{"compound": "BeZnGe₂N₄", "space_group": "I4̄", "method": "optPBE-vdW", "volume of the conventional unit cell [Å³]": 169.8, "number of formula units Z": 2}
{"compound": "Nb₅Ni", "space_group": "P4/mmm", "method": "HSE06", "unit cell volume [Å³]": 99.60, "number of atoms in the cell": 6, "volume per atom [Å³]": 16.60}
{"compound": "CuNpF₆", "space_group": "P1̄", "method": "r2SCAN", "conventional cell volume [Å³]": 118.5, "number of atoms in the cell": 8, "volume per atom [Å³]": 14.81}
{"compound": "HfSnO4", "space_group": "P-4m2", "method": "LDA", "volume of the conventional unit cell (6 atoms) [Å³]": 65.84, "volume per atom [Å³]": 10.97}
{"compound": "FeZr₄Ru₃Te₄", "space_group": "P4̄3m", "method": "r²SCAN+rVV10", "conventional cell volume [Å³]": 240.5, "number of atoms in the cell": 12}
{"compound": "CdLaScO₄", "space_group": "I4mm", "method": "PBEsol", "cell volume V (14 atoms) [Å³]": 198.7}
{"compound": "MgPb₃Se₄", "space_group": "P4̄3m", "method": "WC", "unit cell volume [Å³]": 283.3, "number of atoms in the cell": 8}
{"compound": "Sc2Pd3Ag", "space_group": "P4mm", "method": "r2SCAN", "unit-cell volume (Z = 1) [Å³]": 103.8}
{"compound": "LaPo", "space_group": "Fm3̄m", "method": "r²SCAN+SOC", "volume of the unit cell [Å³]": 293.3, "number of formula units Z": 4}
{"compound": "SnZnS₂", "space_group": "P6̄m2", "method": "LDA", "cell volume V (Z = 2) [Å³]": 207.3}
{"compound": "Cu₂SnSTe₂", "space_group": "Cmc2₁", "method": "PBEsol", "cell volume V [Å³]": 599.0, "number of formula units Z": 4, "volume per atom [Å³]": 24.96}
{"compound": "KLaSn2O6", "space_group": "P4/mmm", "method": "CHGNet 0.3.0 (machine-learned potential)", "unit cell volume (Z = 1) [Å³]": 139.1}
{"compound": "NaCu₂P", "space_group": "R3̄m", "method": "HSE06", "unit cell volume (hexagonal axes, Z = 6) [Å³]": 546.0}
{"compound": "Be₂SbI", "space_group": "I4̄2d", "method": "r²SCAN+rVV10", "unit cell volume [Å³]": 380.5, "number of formula units Z": 4, "volume per atom [Å³]": 23.78}
{"compound": "Cs₂Te", "space_group": "P6₃/mmc", "method": "RPBE", "unit cell volume [Å³]": 331.9, "number of atoms in the cell": 6}
{"compound": "In₅GaP₂As₄", "space_group": "P4mm", "method": "r2SCAN", "unit-cell volume [Å³]": 260.4, "number of formula units Z": 1}
{"compound": "Sc2Al", "space_group": "P63/mmc", "method": "PET-MAD-S 1.6 (machine-learned potential)", "unit-cell volume [Å³]": 127.7, "number of formula units Z": 2, "volume per atom [Å³]": 21.29}
{"compound": "CuNiCo₄Se₈", "space_group": "F4̄3m", "method": "r2SCAN", "unit cell volume (56 atoms) [Å³]": 968.2}
{"compound": "NdMg3Pt3In3", "space_group": "P-6m2", "method": "r2SCAN", "unit cell volume [Å³]": 209.7, "number of formula units Z": 1}
{"compound": "α-Ta2C", "space_group": "P-3m1", "method": "rev-vdW-DF2", "unit cell volume (3 atoms) [Å³]": 41.23}
{"compound": "CaRuAs", "space_group": "P6̄m2", "method": "PBEsol", "unit-cell volume (3 atoms) [Å³]": 62.15, "volume per atom [Å³]": 20.72}
{"compound": "Zr₅Ge₂C₃", "space_group": "R3̄m", "method": "r2SCAN", "unit cell volume (hexagonal axes) [Å³]": 476.7, "number of formula units Z": 3}
{"compound": "SrGa₄Se₇", "space_group": "C2/c", "method": "PBEsol", "unit cell volume (48 atoms) [Å³]": 1327, "volume per atom [Å³]": 27.64}
{"compound": "Pb₃SnO", "space_group": "Pm3̄m", "method": "optB88-vdW", "unit cell volume [Å³]": 134.8, "number of formula units Z": 1}
{"compound": "B2 PtAl", "space_group": "Pm-3m", "method": "LDA", "volume of the unit cell [Å³]": 28.13, "number of atoms in the cell": 2}
{"compound": "YSc6GaN8", "space_group": "C2/m", "method": "PET-OMat-S (machine-learned potential)", "unit cell volume [Å³]": 377.3, "number of atoms in the cell": 32}
{"compound": "C₈H₈S₄", "space_group": "P2₁/c", "method": "r²SCAN+rVV10", "unit cell volume (Z = 4) [Å³]": 938.4}
{"compound": "Cs₄Te", "space_group": "Pm3̄m", "method": "r²SCAN+rVV10", "unit cell volume [Å³]": 429.4, "number of atoms in the cell": 5}
{"compound": "Ga₃AlN₃As", "space_group": "P3m1", "method": "r2SCAN", "unit-cell volume [Å³]": 109.3, "number of atoms in the cell": 8}
{"compound": "rutile-type ZrO₂", "method": "CHGNet 0.3.0 (machine-learned potential)", "unit cell volume (6 atoms) [Å³]": 79.99}
{"compound": "AuIn₂Sn", "space_group": "I4̄m2", "method": "LDA", "unit cell volume (8 atoms) [Å³]": 177.3}
{"compound": "In₂TeS₄", "space_group": "I4/m", "method": "r2SCAN", "unit cell volume [Å³]": 374.4, "number of formula units Z": 2, "volume per atom [Å³]": 26.74}